Simulation summary

crystal	space group	functional	result
LiBC	P-6m2	LDA	unit cell volume (3 atoms) 22.50 Å³; volume per atom 7.499 Å³
PbNbO$_{3}$	Pm-3m	AM05	cell volume V (5 atoms) 66.91 Å³